Simulation summary

monoclinic TlCdFCl2 (space group P2_1/m) / hybrid DFT (HSE06) / computed band gap 4.6 eV